First-principles data

Compound & Space group & Method & Result \\
\hline
Cu$_{3}$InPd$_{4}$ & I4/mmm, No. 139 & DFT (r2SCAN) & unscreened plasma energy of free electrons 5.56 eV; least unscreened plasma energy over polarisations 5.28 eV; plasmonic quality −ε1/ε2 at 633 nm 0.46; sunlight absorbed by an opaque piece 35 %; daylight through a 10 nm film 27 %; width of hyperbolic range 0.00 eV \\
Mo$_{3}$Ti & Immm, No. 71 & DFT (r2SCAN) & plasma frequency 6.05 eV; rms Fermi velocity 5.87 ×10⁵ m/s; resistivity times mean free path 8.84 ×10⁻¹⁶ Ω m²; lowest plasma frequency 5.16 eV; highest plasma frequency 6.66 eV; resistivity times mean free path along best axis 7.41 ×10⁻¹⁶ Ω m² \\
Al$_{3}$Pt & P-3m1, No. 164 & DFT (r2SCAN) & resistivity from phonons at 300 K (in the basal plane) 8.887 μΩ cm; resistivity from phonons at 300 K (along c) 14.10 μΩ cm; electron-phonon coupling constant λ 0.461; electrons' mean free path at 300 K 11.38 nm \\
Cr$_{2}$O$_{6}$VZn & P1, No. 1 & r2SCAN+U and HSE06 & largest longitudinal e 1.58 C/m²; largest longitudinal d 7.3 pC/N; largest shear d 12.2 pC/N; size of hydrostatic d 4.3 pC/N; largest longitudinal g 53.0 mV m/N; largest thickness coupling k2 5.8 % \\